Simulation summary

## melt-quenched amorphous InGaZnO (atomic ratio In:Ga:Zn:O = 14.3:14.3:14.3:57.1), Pd_{In} center, mean across sites
HSE06 results
remark: this method missed its lab check; a learned potential made the glass
unrelaxed charge transition level from E_VBM, -3 → -2 in the -3 geometry: 2.55 eV
unrelaxed charge transition level, energy below E_CBM, -3 → -2 in the -3 geometry: 0.09 eV

## melt-quenched amorphous LaO (atomic ratio La:O = 40:60), Lu_{La} center, mean across sites
HSE06 results
remark: this method missed its lab check; a learned potential made the glass
unrelaxed charge transition level from E_VBM, +1 → 0 in the +1 geometry: 1.99 eV
unrelaxed charge transition level, energy below E_CBM, +1 → 0 in the +1 geometry: 2.82 eV